tetragonal cesium nickel chloride Cs2NiCl4 (space group I4/mmm, no. 139) was studied in PBE, where its volume equals 30.6 Å³ per atom.

trigonal potassium titanium nickel hydride K2TiNiH6 (space group P-3m1, no. 164) (NM calculation) was studied in r2SCAN+rVV10, where its volume equals 13.8 Å³ per atom.